trigonal Na2La2SSe3 (space group P3m1, #156) by DFT-PBEsol → lowest Γ-point phonon frequency excluding acoustic modes (imaginary reported as negative) 21.18 cm-1, average high-frequency dielectric constant 5.854, static refractive index n(0) averaged over directions 2.420, optical birefringence (extraordinary minus ordinary) -0.267
tetragonal LaCuAl2Ga (space group I4mm, #107), +3% biaxial strain in the (001) plane, other dimensions held by DFT-r2SCAN → lowest Γ-point phonon frequency excluding acoustic modes (imaginary reported as negative) 96.21 cm-1